At the r²SCAN level, Y2Mg15Zn2 [R-3m] shows an electron occupation of the 4d subshell per yttrium atom of 2.7, a centroid of the occupied Y 4d PDOS (E$_{F}$ = 0) of -1.17 eV, an electron occupation of the 3d subshell per zinc atom of 10 and a centroid of the occupied Zn 3d PDOS (E$_{F}$ = 0) of -7.11 eV.